Simulation summary

At the r2SCAN shifted to the HSE06 gap level, LaV2O6(IO3) (Pbcm) shows an E_onset (direct absorption, α = 1/μm) of 4.04 eV, a calculated E_onset − Eg of 0.09 eV, an E_onset (direct absorption, α = 10/μm) of 4.40 eV, a coefficient of direct absorption for 589 nm light of 0.00 per μm and an ideal solar cell efficiency for a 0.5 μm thick absorber with direct absorption only of 0.0 %.
At the r2SCAN meta-GGA level, SrTa2N4 (Cmcm) shows an electron effective mass m* of 0.49 mₑ.
According to r2SCAN with the coupling to phonons, Sc4O3N (R-3m) has a r2SCAN Sommerfeld coefficient of 10.40 mJ/(mol K²).
According to r2SCAN+rVV10, MoTeS (P6_3mc) has a 4d-projected electron count per Mo site in the occupied bands of 5.3, a VBM-referenced center of mass of the occupied Mo 4d partial DOS of -3.10 eV, a 5s-projected electron count per Te site in the occupied bands of 1.8, a VBM-referenced center of mass of the occupied Te 5s partial DOS of -11.77 eV, a 5p-projected electron count per Te site in the occupied bands of 4.0 and a VBM-referenced center of mass of the occupied Te 5p partial DOS of -3.70 eV.